Simulation summary

r²SCAN run on U-Cu-Ga compound UCuGa [P6_3/mmc] finished: free-carrier plasma frequency = 2.65 eV, root-mean-square Fermi velocity = 2.35 ×10⁵ m/s, product of electrical resistivity ρ and carrier mean free path λ = 18.5 ×10⁻¹⁶ Ω m², lowest free-carrier plasma energy = 1.98 eV, Drude plasma energy (maximum over directions) = 3.63 eV, ρ0λ along the best axis = 10.7 ×10⁻¹⁶ Ω m²
r²SCAN run on lanthanum rhodium gallium boride (La2Rh5GaB2) [P4/mbm] finished: free-carrier plasma frequency = 4.02 eV, root-mean-square Fermi velocity = 5.18 ×10⁵ m/s, product of electrical resistivity ρ and carrier mean free path λ = 16.7 ×10⁻¹⁶ Ω m², lowest free-carrier plasma energy = 3.66 eV, Drude plasma energy (maximum over directions) = 4.66 eV, ρ0λ along the best axis = 10.7 ×10⁻¹⁶ Ω m²
r²SCAN run on Ba3Pt2ScO9 [P-3m1] finished: free-carrier plasma frequency = 1.20 eV, root-mean-square Fermi velocity = 1.12 ×10⁵ m/s, product of electrical resistivity ρ and carrier mean free path λ = 41.3 ×10⁻¹⁶ Ω m², lowest free-carrier plasma energy = 1.16 eV, Drude plasma energy (maximum over directions) = 1.26 eV, ρ0λ along the best axis = 36.1 ×10⁻¹⁶ Ω m²
r²SCAN run on barium palladium silicide (BaPdSi3) [I4mm] finished: free-carrier plasma frequency = 4.97 eV, root-mean-square Fermi velocity = 7.38 ×10⁵ m/s, product of electrical resistivity ρ and carrier mean free path λ = 15.7 ×10⁻¹⁶ Ω m², lowest free-carrier plasma energy = 3.63 eV, Drude plasma energy (maximum over directions) = 5.53 eV, ρ0λ along the best axis = 13.3 ×10⁻¹⁶ Ω m²
r²SCAN run on Zr-V-Co compound Zr2V3Co [Amm2] finished: free-carrier plasma frequency = 1.98 eV, root-mean-square Fermi velocity = 1.66 ×10⁵ m/s, product of electrical resistivity ρ and carrier mean free path λ = 22.2 ×10⁻¹⁶ Ω m², lowest free-carrier plasma energy = 1.61 eV, Drude plasma energy (maximum over directions) = 2.19 eV, ρ0λ along the best axis = 18.5 ×10⁻¹⁶ Ω m²
r²SCAN run on Fe2Rh4Ir3 [C2/m] finished: free-carrier plasma frequency = 3.25 eV, root-mean-square Fermi velocity = 2.60 ×10⁵ m/s, product of electrical resistivity ρ and carrier mean free path λ = 12.9 ×10⁻¹⁶ Ω m², lowest free-carrier plasma energy = 2.94 eV, Drude plasma energy (maximum over directions) = 3.69 eV, ρ0λ along the best axis = 9.89 ×10⁻¹⁶ Ω m²
r²SCAN run on YNi2Al3 [P6/mmm] finished: free-carrier plasma frequency = 3.90 eV, root-mean-square Fermi velocity = 4.91 ×10⁵ m/s, product of electrical resistivity ρ and carrier mean free path λ = 17.9 ×10⁻¹⁶ Ω m², lowest free-carrier plasma energy = 3.49 eV, Drude plasma energy (maximum over directions) = 4.62 eV, ρ0λ along the best axis = 14.1 ×10⁻¹⁶ Ω m²
r²SCAN run on YMg2Au4In [R-3m] finished: free-carrier plasma frequency = 5.58 eV, root-mean-square Fermi velocity = 8.23 ×10⁵ m/s, product of electrical resistivity ρ and carrier mean free path λ = 13.5 ×10⁻¹⁶ Ω m², lowest free-carrier plasma energy = 5.57 eV, Drude plasma energy (maximum over directions) = 5.59 eV, ρ0λ along the best axis = 13.4 ×10⁻¹⁶ Ω m²
r²SCAN run on Hf-Zr-Co compound HfZrCo [Fddd] finished: free-carrier plasma frequency = 2.22 eV, root-mean-square Fermi velocity = 1.87 ×10⁵ m/s, product of electrical resistivity ρ and carrier mean free path λ = 20.5 ×10⁻¹⁶ Ω m², lowest free-carrier plasma energy = 2.04 eV, Drude plasma energy (maximum over directions) = 2.49 eV, ρ0λ along the best axis = 17.1 ×10⁻¹⁶ Ω m²
r²SCAN run on Cr-Ir compound CrIr5 [Cmmm] finished: free-carrier plasma frequency = 7.27 eV, root-mean-square Fermi velocity = 6.21 ×10⁵ m/s, product of electrical resistivity ρ and carrier mean free path λ = 6.22 ×10⁻¹⁶ Ω m², lowest free-carrier plasma energy = 6.41 eV, Drude plasma energy (maximum over directions) = 7.70 eV, ρ0λ along the best axis = 5.61 ×10⁻¹⁶ Ω m²
r²SCAN run on Mg-Ti-Pd compound Mg2TiPd3 [Cmmm] finished: free-carrier plasma frequency = 4.50 eV, root-mean-square Fermi velocity = 4.44 ×10⁵ m/s, product of electrical resistivity ρ and carrier mean free path λ = 11.4 ×10⁻¹⁶ Ω m², lowest free-carrier plasma energy = 4.24 eV, Drude plasma energy (maximum over directions) = 4.63 eV, ρ0λ along the best axis = 10.6 ×10⁻¹⁶ Ω m²
r²SCAN run on La-In-Ga compound La6In5Ga [Cmmm] finished: free-carrier plasma frequency = 2.87 eV, root-mean-square Fermi velocity = 4.65 ×10⁵ m/s, product of electrical resistivity ρ and carrier mean free path λ = 33.0 ×10⁻¹⁶ Ω m², lowest free-carrier plasma energy = 2.79 eV, Drude plasma energy (maximum over directions) = 2.95 eV, ρ0λ along the best axis = 31.3 ×10⁻¹⁶ Ω m²
r²SCAN run on Gd-Cu-Pb compound GdCuPb [P6_3mc] finished: free-carrier plasma frequency = 1.66 eV, root-mean-square Fermi velocity = 4.68 ×10⁵ m/s, product of electrical resistivity ρ and carrier mean free path λ = 98.1 ×10⁻¹⁶ Ω m², lowest free-carrier plasma energy = 1.28 eV, Drude plasma energy (maximum over directions) = 1.83 eV, ρ0λ along the best axis = 87.6 ×10⁻¹⁶ Ω m²
r²SCAN run on TaVW3 [Cmcm] finished: free-carrier plasma frequency = 6.41 eV, root-mean-square Fermi velocity = 7.11 ×10⁵ m/s, product of electrical resistivity ρ and carrier mean free path λ = 9.44 ×10⁻¹⁶ Ω m², lowest free-carrier plasma energy = 5.45 eV, Drude plasma energy (maximum over directions) = 7.14 eV, ρ0λ along the best axis = 7.75 ×10⁻¹⁶ Ω m²
r2SCAN+rVV10 run on ordered In0.75Al0.25Te [Pmn2_1] finished: free-carrier plasma frequency = 2.34 eV, root-mean-square Fermi velocity = 5.19 ×10⁵ m/s, product of electrical resistivity ρ and carrier mean free path λ = 53.2 ×10⁻¹⁶ Ω m², lowest free-carrier plasma energy = 1.59 eV, Drude plasma energy (maximum over directions) = 3.36 eV, ρ0λ along the best axis = 34.8 ×10⁻¹⁶ Ω m²
r²SCAN run on Pd-Pt-Ag compound Pd2PtAg5 [Pbam] finished: free-carrier plasma frequency = 5.06 eV, root-mean-square Fermi velocity = 6.75 ×10⁵ m/s, product of electrical resistivity ρ and carrier mean free path λ = 14.9 ×10⁻¹⁶ Ω m², lowest free-carrier plasma energy = 4.61 eV, Drude plasma energy (maximum over directions) = 5.39 eV, ρ0λ along the best axis = 13.4 ×10⁻¹⁶ Ω m²